Computed values

compound, space group, system, method, remark, result, experimental value
WIr on InGaP₂(110), -, -, r2SCAN, -, interface energy 1.00 J/m², -
CaNb₂O₄(100)/AlGaAs₂(100) [zincblende (110)], -, -, r2SCAN+rVV10 with HSE06 band edges, -, valence offset (film less substrate) 0.80 eV; conduction offset (film less substrate) 1.14 eV, -
LiCa₂InGe₂, "Pnma, No. 62", -, r2SCAN, -, mean Bader basin volume (Li) 3.9 Å³; mean Bader basin volume (Ca) 14.8 Å³; mean Bader basin volume (In) 26.7 Å³; mean Bader basin volume (Ge) 37.2 Å³, -
SrGaO(BO₃), "Pbam, No. 55", -, r2SCAN, elastically unstable, elastic constant (C44) 19.0 GPa; elastic constant (C55) -0.7 GPa; elastic constant (C66) 16.2 GPa, -
α-Cs₂CdI₄, -, -, r2SCAN+rVV10, -, "electrons per atom (filled shells, Cs 5p) 6.0; band centre from the valence band top (filled shells, Cs 5p) -7.42 eV; electrons per atom (filled shells, Cd 4d) 10; band centre from the valence band top (filled shells, Cd 4d) -7.71 eV; electrons per atom (filled shells, I 5p) 5.6; band centre from the valence band top (filled shells, I 5p) -1.14 eV", -
SrMgPt₂Ge₂, "P-3m1, No. 164", -, r2SCAN, -, nearest neighbours (Pt–Ge) 2.51 Å; nearest neighbours (Mg–Pt) 2.84 Å; nearest neighbours (Sr–Ge) 3.35 Å, -
Y4AuAl3, P4/mmm, "(110) surface, 10.1 Å film", HSE06, doubtful: it includes the strain energy of another functional's geometry, surface energy 1.1 J/m2, -
CsPr(SO₄)₂, "Pnna, No. 52", -, r2SCAN, -, shear modulus 17.0 GPa; Young's modulus 43.1 GPa; Poisson ratio 0.27; density 4.13 g/cm³; hydrostatic bulk modulus 28.6 GPa; universal anisotropy index 0.98, "density = 4.2 g/cm³ (orthorhombic, single crystal, directly measured density)"
GaN, -, C–Li complex (C_N–Li_Ga), r2SCAN, C_N–Li_Ga(+3) can rearrange into a lower defect; C_N–Li_Ga can rearrange into a lower defect, transition level above valence band (+3/+1) 0.82 eV, -
MoPtNi2, I-4m2, -, SevenNet-0 (machine-learned potential), doubtful: it relaxed to a cell whose proportions differ from the given one's by over 8%; without LO-TO splitting, highest zone-center phonon frequency 193 cm-1, -
ordered Cs₀.₅Na₀.₅Br, "P4/nmm, No. 129", -, HSE06, -, volume 39 Å³/atom, -
SmCo₂Ge₂, "I4/mmm, No. 139", -, r2SCAN, -, volume 16 Å³/atom, -
Ba3YAl8, R3m, -, r2SCAN, -, wavelength (dip in reflectance) 420 nm; reflectance (dip in reflectance) 54 %, -
Al₅₀N₅₀ glass (at.%), -, "substitutional vanadium on the Al site, averaged over sites", HSE06, this method missed its lab check in oxides; a learned potential made the glass; only 2 of 6 sites gave a value, vertical level above valence band (charge +1 to +2) -0.02 eV; vertical level below conduction band (charge +1 to +2) 3.56 eV; vertical level above valence band (charge 0 to -1) 3.86 eV; vertical level below conduction band (charge 0 to -1) -0.28 eV, -
PdAs₂(100)/CuCrO₂(1-102) interface, -, -, r2SCAN+rVV10, -, shortest distance across 2.53 Å; interface dipole 0.60 eV, -
Ba₄AgAuO₆, "Cmcm, No. 63", conduction-band electrons, r2SCAN+SOC, -, Seebeck coefficient at 900 K (doping 1e+18 per cm³) -748 μV/K; Seebeck coefficient at 900 K (doping 1e+19 per cm³) -550 μV/K; Seebeck coefficient at 900 K (doping 1e+20 per cm³) -352 μV/K; Seebeck coefficient at 900 K (doping 1e+21 per cm³) -152 μV/K, -